DFT results

r2SCAN+rVV10 predicts that tetragonal BaSc2Bi2S (P4/mmm) has a modulus of rigidity (G) of 27.9 GPa, a Young's modulus of 70.7 GPa, a Poisson's ratio of 0.27, a D_calc of 6.50 g cm⁻³, a hydrostatic bulk modulus of 46.4 GPa and a universal elastic anisotropy (A_U) of 1.6. r2SCAN+rVV10 gives monoclinic Sr2Pd2Sn (C2/c) a modulus of rigidity (G) of 24 GPa and a Young's modulus of 63 GPa.